Calculated properties

orthorhombic tantalum vanadium oxide (Ta₃VO₁₀) in #38 was studied in DFT-PBEsol, where its unit cell volume (28 atoms) equals 455.9 Å³.
Within DFT-r2SCAN, rhombohedral lanthanum niobium oxide (La₆NbO₁₂) in #148 is found to have a unit cell volume (hexagonal axes, Z = 3) of 916.0 Å³.
L10 MnGa in P4/mmm was studied in DFT-PBEsol, where its unit cell volume (2 atoms) equals 25.84 Å³.
tetragonal CeSF in #129 was studied in DFT-PBE, where its unit cell volume equals 110.9 Å³ and its number of atoms in the cell equals 6.
hexagonal Ga₂NI in #187 was studied in DFT (LDA), where its unit cell volume equals 164.8 Å³ and its number of formula units Z equals 2.
Fe3CrV4O16 in C2 was studied in r2SCAN+U, where its unit cell volume (Z = 2) equals 577.9 Å³.
trigonal potassium scandium selenide (KScSe₂) in #164 was studied in PET-OMAD-S (machine-learned potential), where its unit cell volume (Z = 1) equals 102.3 Å³ and its volume per atom equals 25.57 Å³.
TiTa2Co9 in P4/mmm was studied in EAM (force field), where its unit cell volume equals 149.3 Å³ and its number of atoms in the cell equals 12.